First-principles data

Within r²SCAN, Ag5Al3 (space group Fmm2, #42) is found to have a Re(ε) at 633 nm of -19 and an imaginary part of the dielectric function at 633 nm of 17.